Crystal, Space group, Theory, Remark, Result
BaPtWO6, P312, DFT (LDA), -, hole effective mass (harmonic mean over directions) 1.311 m₀; Hill shear modulus 34.31 GPa; Young's modulus E in the Hill approximation 92.86 GPa; elastic modulus C11 190.8 GPa; elastic modulus C12 118.9 GPa
CdGa2HfO6, P-3m1, TASK, doubtful, hole effective mass (harmonic mean over directions) 2.136 m₀
PbHgZnSe3, P3m1, TASK, -, hole effective mass (harmonic mean over directions) 0.644 m₀
Ca2Zn3STe4, R3m, DFT-PBEsol, -, hole effective mass (harmonic mean over directions) 0.319 m₀; elastic modulus C11 60.97 GPa; elastic modulus C12 31.37 GPa; elastic modulus C13 27.33 GPa; elastic modulus C33 79.13 GPa